Calculated properties

r2SCANh run on rock-salt TmTe, 4f electrons in the valence finished: magnetic moment = 0.01 μB per atom
DFT-r2SCAN run on ZrCoGe2 [P4/nmm] finished: magnetic moment = 0.00 μB per atom